When Hf3Zr3VBi2 intermetallic (P-62m) is calculated with r²SCAN, the total spin moment is 1.10 μB per formula unit. When La4Ru intermetallic (Pbcm) is calculated with r²SCAN, the total spin moment per formula unit is 0.00 μB. When NaCa2SbTe4 (Cm) is calculated with r²SCAN, the magnetic moment per formula unit is 0.00 μB. When TlRhO2(OH)2 (Pc) is calculated with r2SCAN+rVV10, the magnetic moment per formula unit is 0.00 μB. When Zr4GeTe3 (Pm-3m) is calculated with r²SCAN, the net magnetic moment is 0.00 μB/formula unit. When SrRhAs (P213) is calculated with r²SCAN, the total spin moment is 0.00 μB/formula unit. When bismuth cobalt hafnium oxide (Bi2CoHfO6) (Pc) is calculated with r2SCAN+U, the total magnetic moment is 0.00 μB per formula unit. When RuCo6 intermetallic (Cmcm) is calculated with r²SCAN (remark: another spin order may be lower), the total magnetization per formula unit is 12.14 μ_B.